According to r2SCAN, NdPdCd2 [Cmcm] has a states at the Fermi level per eV per atom of its element (Nd 5d) of 0.85, a states at the Fermi level per eV per atom of its element (Pd 4d) of 0.12 and a states at the Fermi level per eV per atom of its element (Cd 4d) of 0.008.
At the vdW-DF2 level, Ge₂Si₇C [Imm2] ([010]–[100] shear strain: +4.5%) shows an energy relative to the unstrained cell of 6.433 meV/atom and a shear stress of 2.291 GPa.
According to r²SCAN+U, Mn₂ScTaO₆ [R3] has a largest atomic moment of 4.19 μB, a magnetisation of 0.00 T and a lead of parallel spins over the best other order of -24 meV per magnetic atom.
According to r2SCAN, Zn₃Al₅ [P4/mmm] has a formation energy of 0.0 eV per atom.